Computed values

DFT-r2SCAN run on La4IrIn (C2/c, #15) finished: total spin mag. moment incl. SO coupling = 0.59 μB per formula unit
DFT-r2SCAN run on Ba3MgPt2O9 (P-3m1, #164) (remark: metallic, and in good metals electrons carry most of the heat) finished: Pugh's ratio B/G = 1.91, longitudinal acoustic velocity = 5.47 km s⁻¹, vt = 3.04 km s⁻¹, Debye sound velocity vD = 3.38 km s⁻¹, Debye temperature TD = 425 K, κL,min = 1.1 W/m-K